Zn2PtCa8 (C2/m) by DFT-r2SCAN => 3d-projected local density of states at the Fermi level per eV per calcium atom 0.93, 5d-projected local density of states at the Fermi level per eV per platinum atom 0.083, 3d-projected local density of states at the Fermi level per eV per zinc atom 0.005